1. CaPo [No. 225]: HSE06 hybrid DFT calculated bandgap 2.12 eV
2. RuCu4Al5 [No. 83]: DFT (PBEsol) ΔHf -0.35 eV per atom
3. PtPd2Zn6 [No. 12]: HSE06 hybrid DFT (remark: doubtful: it includes the strain energy of another functional's geometry) ΔHf -0.53 eV per atom
4. TaW3 [P2/m]: PBEsol + spin-orbit coupling ħω_ph at 50% of cumulative ρ(77 K) 19 meV
5. MgSeO3 [No. 62]: r2SCAN with HSE06 band edges p-type Fermi-level pinning energy relative to the valence band maximum 0.60 eV, n-type pinning energy below the conduction band minimum 2.45 eV
6. alpha-In(IO3)3, 300 K: r2SCAN meta-GGA lattice contribution to the thermal conductivity 0.93 W/m-K, lattice thermal conductivity κl in the absence of isotopic disorder 0.93 W/m-K, lattice thermal conductivity at a grain size of 100 nm 0.82 W/m-K, thermal diffusivity of the lattice 0.47 mm²/s, isochoric volumetric heat capacity 1.96 MJ/(m³ K), mode-heat-capacity-weighted average anharmonic linewidth as a percentage of frequency 3.1
7. KGaSiS4 [I-4]: DFT (PBEsol) Debye characteristic temperature from elastic data 265.8 K
8. Cu2CdGeTe2Se2 [No. 5]: HSE06 + spin-orbit coupling Seebeck coefficient at zero doping and 600 K with 1/τ(E) ∝ DOS(E) -578 μV K⁻¹, Seebeck coefficient at zero doping and 900 K with 1/τ(E) ∝ DOS(E) -381 μV K⁻¹
9. ScIn2Ga2N5 [R3m]: DFT (PBEsol) calculated bandgap 0.59 eV
10. Rb2PtSe2 [Immm], at 600 K: r2SCAN+rVV10 lattice contribution to the thermal conductivity 1.3 W/m-K, lattice thermal conductivity κl in the absence of isotopic disorder 1.3 W/m-K, lattice thermal conductivity at a grain size of 100 nm 1.0 W/m-K, thermal diffusivity of the lattice 0.91 mm²/s, isochoric volumetric heat capacity 1.43 MJ/(m³ K), mode-heat-capacity-weighted average anharmonic linewidth as a percentage of frequency 4.3
11. CaAgAl6 [P4/mmm], Pb substituting for Al (4-fold site), 1 in 24: HSEsol+SOC DOS within ~0.4 eV of EF 0.227 states/eV per atom
12. CuMg2GaSe4 [No. 121]: r2SCAN meta-GGA (remark: signs depend on the cell's orientation) electronic contribution to the Pockels coefficient r63 0.45 pm/V, electronic contribution to the Pockels coefficient r41 0.49 pm/V
13. CuAu-I ordered In0.5Ga0.5As, complex formed by sulfur substituting for arsenic and zinc substituting for gallium, modeled as an ordered alloy: HSE06 hybrid DFT (remark: shallow levels aren't counted) most favorable charge state for all EF from VBM to CBM 0 e
14. Rb3K3CaBr8 [No. 166]: r2SCAN+rVV10 energy above the convex hull 21 meV atom⁻¹, cohesive energy per atom 3.33 eV per atom, density ρ 2.99 g/cm3
15. Tl2AgVCl6 [C2/m]: r2SCAN+U+rVV10 shifted to the HSE06 gap calculated absorption onset energy minus bandgap 0.11 eV, direct absorption onset at α = 10 μm⁻¹ 4.17 eV, α_direct at λ = 589 nm 0.00 per μm, ideal PCE at 0.5 μm absorber thickness (direct transitions only) 5.1 %
16. Fe3Ni3Al2 [Pmmm]: r2SCAN meta-GGA interband part of Im ε(ω) at a photon energy of 0.5 eV 56, interband part of Im ε(ω) at a photon energy of 0.75 eV 43, interband part of Im ε(ω) at a photon energy of 1 eV 34, interband part of Im ε(ω) at a photon energy of 1.25 eV 23, interband part of Im ε(ω) at a photon energy of 1.5 eV 19, interband part of Im ε(ω) at a photon energy of 2 eV 15